r2SCAN shifted to the HSE06 gap gives Li2HPO4 in Pmn21 an onset of direct absorption at 1 per μm of 7.85 eV, a computed onset above band gap of 0.73 eV, an onset of direct absorption at 10 per μm of 8.79 eV, a direct absorption at 589 nm of 0.00 per μm and an efficiency of an ideal solar cell 0.5 μm thick by direct absorption of 0.0 %. r2SCAN meta-GGA predicts that Ca2Cu3O5 in #65 has a thermal expansion at 300 K (a) of 8.7 ppm/K, a thermal expansion at 300 K (b) of 5.2 ppm/K and a thermal expansion at 300 K (c) of 26.0 ppm/K. r2SCAN meta-GGA gives ZrNb2Mo2 in Cmcm an elastic constant (C44) of 75.1 GPa, an elastic constant (C55) of 12.7 GPa and an elastic constant (C66) of 41.6 GPa. r2SCAN+rVV10 predicts that Nb4P2S21 in #5 has a bulk modulus of 20 GPa.